melonite (nickel ditelluride)
functional: r2SCAN
volume of the unit cell (Z = 1): 69.46 Å³

GaHg2Te4Tl (space group I-42m)
functional: r²SCAN+rVV10
unit cell volume (16 atoms): 514.2 Å³

AcO6ScTe (space group P312)
functional: r²SCAN+D3(BJ)
cell volume V: 131.6 Å³
number of formula units Z: 1

Pb2ZrTiO6 (space group I4/m)
functional: PET-OMat-S (machine-learned potential)
volume of the conventional unit cell: 269.1 Å³
number of atoms in the cell: 20

BiCa6O6 (space group I4/mmm)
functional: rev-vdW-DF2
cell volume: 399.6 Å³
number of atoms in the cell: 26
volume per atom: 15.37 Å³

Au6Ba5P6 (space group P-31m)
functional: r2SCAN
cell volume: 455.4 Å³
number of atoms in the cell: 17

Al2As2GaInSb2 (space group P2)
functional: LDA
unit cell volume: 211.3 Å³
number of formula units Z: 1

Sr5Nb4O15 (space group P-3c1)
functional: r2SCAN
unit cell volume: 639.4 Å³
number of atoms in the cell: 48

Au6BaSn4 (space group P-6)
functional: r2SCAN
cell volume V: 264.6 Å³
number of atoms in the cell: 11

Cu4Ga3GeLa2 (space group P-4m2)
functional: r2SCAN
cell volume (Z = 1): 182.8 Å³

Al5Ta3 (space group Cmmm)
functional: LDA
unit cell volume: 251.0 Å³
number of formula units Z: 2

OsSi3Th (space group I4mm)
functional: r2SCAN
cell volume V (10 atoms): 179.2 Å³
volume per atom: 17.92 Å³

AlGa3Pt2Si2Sr2 (space group C2)
functional: PET-OMat-S (machine-learned potential)
volume of the conventional unit cell: 403.6 Å³
number of atoms in the cell: 20

ScAu2Al4 (space group Pnma)
functional: r2SCAN
volume of the conventional unit cell (28 atoms): 490.0 Å³

CdPb3Se3Te (space group R3m)
functional: HSEsol
conventional cell volume (hexagonal axes, 24 atoms): 667.4 Å³

chalcopyrite CdGeAs2 (space group I-42d)
functional: vdW-DF2
cell volume (Z = 4): 463.0 Å³

NiPt3Si2V2 (space group Pm)
functional: PBEsol
volume of the unit cell: 109.3 Å³
number of atoms in the cell: 8

AlRu7 (space group I4/mmm)
functional: SevenNet-l3i5 (machine-learned potential)
cell volume: 225.3 Å³
number of formula units Z: 2
volume per atom: 14.08 Å³

CrSe6Tb3 (space group Pnnm)
functional: r2SCAN
volume of the unit cell: 922.0 Å³
number of atoms in the cell: 40

Fe6Ga6Ti (space group Immm)
functional: r2SCAN
cell volume V: 355.9 Å³
number of formula units Z: 2

Mo3Sn2V3 (space group R32)
functional: LDA
volume of the unit cell (hexagonal axes): 362.3 Å³
number of formula units Z: 3

AuCuSi2Sr (space group I-4m2)
functional: r²SCAN+SOC
volume of the conventional unit cell: 184.9 Å³
number of atoms in the cell: 10

MnO4Sn (space group Cmmm)
functional: HSE06
unit cell volume (Z = 2): 126.8 Å³

CoGe2Hf2Pd (space group P3m1)
functional: HSE06
volume of the unit cell: 97.84 Å³
number of atoms in the cell: 6

copper indium disulfide (space group R-3m)
functional: PBEsol
volume of the conventional unit cell (hexagonal axes, Z = 3): 269.5 Å³
volume per atom: 22.46 Å³

ScHfSnN (space group P-3m1)
functional: rev-vdW-DF2
unit cell volume: 133.3 Å³
number of formula units Z: 2
volume per atom: 16.66 Å³

Sc3Ir2Ga4 (space group C2/m)
functional: r2SCAN
unit-cell volume: 306.3 Å³
number of atoms in the cell: 18
volume per atom: 17.02 Å³

Ba2CdF2Si (space group P63/mmc)
functional: r²SCAN+rVV10
volume of the conventional unit cell: 294.7 Å³
number of formula units Z: 2

Cd6As3P (space group R-3m)
functional: PET-MAD-S 1.6 (machine-learned potential)
unit cell volume (hexagonal axes): 759.4 Å³
number of formula units Z: 3

Na7AsS2 (space group I4/mmm)
functional: HSE06+D3
unit cell volume: 419.4 Å³
number of formula units Z: 2

AlAs2In3Sb2 (space group C2)
functional: HSEsol+SOC
volume of the unit cell: 466.8 Å³
number of formula units Z: 2

Cr2Rh3 (space group I4/mmm)
functional: MACE-MPA-0 (machine-learned potential)
unit cell volume: 134.3 Å³
number of formula units Z: 2